[r²SCAN] La2RhGa12 in P4/nbm, #125: ΔE_hull = 3 meV/atom, cohesive energy = 3.68 eV/atom, density of states at the Fermi level = 0.18 per eV per atom, γ_band = 6.5 mJ/(mol K²), calculated density = 6.93 g/cm³
[r²SCAN] Ce5Nd3N8 in R-3m: ΔE_hull = 1 meV/atom, density of states at the Fermi level = 0.68 per eV per atom, γ_band = 25.4 mJ/(mol K²), calculated density = 7.79 g/cm³, net magnetic moment excluding Nd 4f moments = 3.08 μB per formula unit
[r²SCAN] NbMnB4 in Pbam: ΔE_hull = 126 meV/atom, cohesive energy = 6.18 eV/atom, density of states at the Fermi level = 0.31 per eV per atom, γ_band = 4.32 mJ/(mol K²), calculated density = 6.23 g/cm³
[r²SCAN] Sc6Mg5Bi in Cmmm, #65: ΔE_hull = 34 meV/atom, cohesive energy = 3.08 eV/atom, density of states at the Fermi level = 0.75 per eV per atom, γ_band = 21.2 mJ/(mol K²), calculated density = 3.58 g/cm³, formation enthalpy with spin-orbit coupling = -0.151 eV/atom